Computed values

According to RPBE, an orthorhombic In$_3$SbSe$_2$(103) slab (space group Immm) has an energy of adsorption of OH (GGA-RPBE) of 0.30 eV.